DFT results

Task: estimate the DFT (r2SCAN) result for BeInAlSe4 (#82).
Answer: calculated least direct gap 2.15 eV

Task: estimate the DFT (r2SCAN) result for Dy2Ru2BeSi3 (#38).
Answer: energy above competing phases 53 meV/atom and states at Fermi level 0.60 per eV per atom

Task: estimate the the Boltzmann equation for a metal (on r2SCAN's electron-phonon coupling, with PBEsol's spin-orbit correction) result for ordered Hf0.75Zr0.25C (#221) (spin-orbit: if heavy).
Answer: phonon-limited resistivity at 300 K 16.91 μΩ cm, phonon-limited resistivity at 300 K along the best direction in r2SCAN, with any correction for spin-orbit coupling 16.91 μΩ cm, ratio of the highest to the lowest resistivity by direction in r2SCAN, with any correction for spin-orbit coupling 1.00, mean free path of electrons at 300 K in r2SCAN, with any correction for spin-orbit coupling 23.5 nm, Drude lifetime of the electrons at 300 K in r2SCAN, with any correction for spin-orbit coupling 28.7 fs and resistivity at 300 K of a square wire 8 nm wide in r2SCAN, with any correction for spin-orbit coupling 47.0 μΩ cm

Q: What does DFT (r2SCAN) give for Lu2RhIr (#225)?
A: The unscreened plasma energy of free electrons is 4.16 eV, the lowest plasmon is 11.84 eV, the plasmonic quality −ε1/ε2 at 633 nm is 0.96, the sunlight absorbed by an opaque piece is 36 %, the daylight through a 10 nm film is 46 % and the mean interband ε2 from 800 to 2500 nm is 52.

Task: estimate the DFT (r2SCAN) result for Co7ZnB4 (#38).
Answer: magnetic moment 0.6 μB per atom

Q: What does hybrid DFT (HSE06) give for Ag on Zn's site next to interstitial Zn in wurtzite ZnO (P63mc)?
A: The binding energy (positive if they attract) (Ag_Zn(-1) + Zn_i(+2) → Ag_Zn–Zn_i(+1)) is 2.04 eV.

Task: estimate the r2SCAN+rVV10 result for a film of lithium oxide (111) on zinc aluminate (111).
Answer: shortest distance across 1.71 Å

Task: estimate the DFT (r2SCAN) result for CaSnRuO6 (#163).
Answer: rms displacement along one axis at 298 K (Ca) 0.090 Å, rms displacement along one axis at 298 K (Sn) 0.081 Å, rms displacement along one axis at 298 K (Ru) 0.074 Å and rms displacement along one axis at 298 K (O) 0.093 Å